Calculated properties

Task: estimate the HSE06 result for AgSbTe2 (silver antimony telluride) [P-3m1].
Answer: near-Fermi-level density of states (DOS, window half-width ≈ 0.4 eV) 0.421 states/eV per atom

Q: What does DD-RSH-CAM give for interstitial hydrogen (H(i)) in Mg2 O8 Ti3 [P6_3mc] (remark: further charges may be stable)?
A: The (+/0) thermodynamic transition level above the valence band edge is 4.72 eV.

Q: What does r2SCAN give for Br1 H2 La1 S2 [P2_1/m]?
A: The dE_g/dP is -38.6 meV/GPa, the calculated band-gap deformation potential dE_g/d ln V is 1.11 eV, the calculated dE_g^dir/d ln V is 1.11 eV and the inverse volume compressibility is 28.7 GPa.

Q: What does r2SCAN give for CaYNi4 [F-43m]?
A: The shortest Ni–Ni distance is 2.51 Å, the closest Ca–Ni contact distance is 2.95 Å and the closest Y–Ni contact distance is 2.95 Å.

Task: estimate the r²SCAN+rVV10 result for the Cu(111)/MnP-type PtSi(011) interface.
Answer: reversible work per unit area to separate the interface into two free surfaces 2.83 J/m2, work of adhesion W_ad (at most 2γ_metal) 2.83 J/m2, contact angle 58 ° and interfacial separation 1.75 Å

Q: What does Meep, on r²SCAN with the gap of HSE06 give for Al3 Nb1 O20 Ta2 Ti4 [Cm] (gap: HSE06)?
A: The mask's best-focus shift between two pitches is 9.5 nm and the image contrast of the mask's dense lines is 100 %.

Task: estimate the r2SCAN result for Hf3SnO8 [P2].
Answer: stiffness coefficient c11 308 GPa, stiffness coefficient c12 172 GPa, stiffness coefficient c13 170 GPa, stiffness coefficient c22 266 GPa, stiffness coefficient c23 91.4 GPa and stiffness coefficient c33 321 GPa

Q: What does r²SCAN+rVV10 give for RhNi5In3Sn3 [Pmm2]?
A: The near-Fermi-level density of states (DOS, window half-width ≈ 0.4 eV) is 0.469 states/eV per atom.

Task: estimate the r2SCAN result for Au1 Ba2 Ca1 O6 [Fm-3m].
Answer: bare Drude plasma energy 1.29 eV, lowest plasmon frequency 6.17 eV, solar absorptance of an opaque sample 84 %, light transmittance τ_v of a 10 nm layer 94 % and mean imaginary part of the interband dielectric function from 800 to 2500 nm 2.0

Q: What does HSE06 give for Li1 Na1 O4 Se1 [I-4]?
A: The calculated band gap is 6.17 eV.

Q: What does PET-OMat-S (machine-learned potential) give for Ag1 Br2 Cl2 K2 Li1 [Pmm2]?
A: The bulk elastic modulus is 18 GPa.

Q: What does PET-OMAD-S (machine-learned potential) give for the (001) surface plane of Ge2 Pt3 Si2 [C2/m] (14.9 Å film)?
A: The γ_surf is 1.29 J/m2.

Task: estimate the PBEsol result for Al1 Ga2 In1 N2 P2 [P2] (+2% uniaxial strain along [010], other dimensions held).
Answer: near-Fermi-level density of states (DOS, window half-width ≈ 0.2 eV) 0.098 states/eV per atom, E(ε) − E(0) 2.938 meV/atom and uniaxial stress σ (positive in tension) 2.918 GPa

Q: What does HSE06 give for Cr1 O14 P4 V1 [P1]?
A: The calculated band gap is 1.55 eV.

Q: What does LDA give for Bi1 Ga1 P1 Tl1 [Cc]?
A: The volume is 28.0 Å³ per atom.

Task: estimate the r²SCAN+rVV10 shifted to the HSE06 gap result for NpO2(SeO3) [P21/m].
Answer: threshold energy for direct absorption of 1 per micrometer 3.78 eV, calculated excess of the optical onset over the energy gap 0.37 eV, threshold energy for direct absorption of 10 per micrometer 4.84 eV, direct contribution to the absorption coefficient at 589 nm 0.00 per μm and theoretical maximum power conversion efficiency of a 0.5 μm thick solar cell from direct absorption 0.5 %

Task: estimate the HSE06 result for the aluminum–strontium complex (Al(Hf)–Sr(Hf)) in baddeleyite-type hafnia (remark: the host may rearrange around Al_Hf–Sr_Hf(-1)).
Answer: (−/3−) thermodynamic transition level above the valence band edge 2.00 eV and (−/3−) thermodynamic transition level below the conduction band edge 3.68 eV

Q: What does r2SCAN give for Ba1 O12 Sr3 Zr4 [Pm] (remark: signs depend on the cell's orientation)?
A: The clamped-ion electro-optic coefficient r33 is 0.08 pm/V, the clamped-ion electro-optic coefficient r11 is -0.11 pm/V, the clamped-ion electro-optic coefficient r42 is 0.03 pm/V, the clamped-ion electro-optic coefficient r51 is -0.02 pm/V, the clamped-ion electro-optic coefficient r31 is 0.04 pm/V and the clamped-ion electro-optic coefficient r62 is 0.02 pm/V.

Task: estimate the r2SCAN result for Ga1 Ti2 V2 [C2/m].
Answer: formation enthalpy -0.19 eV/atom

Task: estimate the HSE06 result for LaAlO3 (LAO) [P-1].
Answer: calculated band gap 6.02 eV
In the lab, LaAlO3 (perovskite, R-3c) shows a band gap of 5.6 eV.

Q: What does HSE06 give for C12H14Br2I4N2Pb [P2_1/c]?
A: The calculated E_g (direct) is 2.84 eV, the calculated E_g^SOC is 2.08 eV and the calculated lowest direct bandgap including spin-orbit interaction is 2.08 eV.

Q: What does r²SCAN+rVV10 give for Ac6 Li1 S14 Si2 [P3]?
A: The total spin mag. moment incl. SO coupling is 0.00 μB per formula unit.

Task: estimate the r2SCAN result for Au4In [C2/m].
Answer: zz component of the In electric-field-gradient tensor in its principal axis system 1.20 ×10²¹ V/m², EFG asymmetry parameter η at the In site 0.42, magnitude of the In quadrupole coupling constant 22.3 MHz and position of the highest-frequency peak in the indium NQR spectrum 3.67 MHz

Q: What does r2SCAN give for LaTaO4 (lanthanum tantalate) [I4_1/a]?
A: The formation energy relative to the convex hull is 13 meV/atom, the cohesion energy is 7.38 eV/atom, the volumetric mass density is 7.51 g/cm3 and the ΔH_f (incl. SOC) is -3.506 eV/atom.